Calculated properties

According to HSE12s, Zn₂PdY₃ (space group P-3m1, trigonal) has a lowest optical phonon at the zone centre (negative if imaginary) of 53.63 cm⁻¹.
At the PBEsol level, Hg₂PdRb₂Cl₈ (space group C2/m, monoclinic) (shear strain of +2.25% between the [010] and [001] directions) shows a lowest optical phonon at the zone centre (negative if imaginary) of 19.81 cm⁻¹, a mean electronic relative permittivity of 3.487 and a long-wavelength refractive index (mean over directions) of 1.867.
At the PBEsol level, GaLiHf₂ (space group Fm-3m, cubic) shows a lowest optical phonon at the zone centre (negative if imaginary) of 137.9 cm⁻¹, an electron-phonon coupling constant λ of 0.247 and an electrons' mean free path at 300 K of 7.219 nm.
At the N12 level, Ge₂Sn₄Se₅Te (space group P3m1, trigonal) (-1.5% equibiaxial strain in (11-20)) shows a lowest optical phonon at the zone centre (negative if imaginary) of 27.65 cm⁻¹.
According to r2SCAN, AlNiSr₂ (space group R3m, rhombohedral) has a lowest optical phonon at the zone centre (negative if imaginary) of 65.20 cm⁻¹.
According to PBEsol, CsNa2BiF6 (space group R3) has a lowest optical phonon at the zone centre (negative if imaginary) of 56.13 cm⁻¹, a mean electronic relative permittivity of 2.390, a long-wavelength refractive index (mean over directions) of 1.546 and a birefringence (extraordinary less ordinary index) of -0.032.
According to r2SCAN+D3(BJ), 1T-silicon ditelluride (-1% uniaxial deformation along [11-20]) has a lowest optical phonon at the zone centre (negative if imaginary) of 82.24 cm⁻¹.
At the PET-OMAD-S+D3(BJ) (machine-learned potential) level, AlGa₂NP₂ (space group P3m1, trigonal) shows a lowest optical phonon at the zone centre (negative if imaginary) of 68.29 cm⁻¹.